Calculated properties

CsV₂I₈ in P1̄
functional: r²SCAN+U+rVV10
magnetic moment: 0.27 μB per atom

YAm₂TaO₆ in P2₁/c
functional: HSE06
calculated band gap: 1.63 eV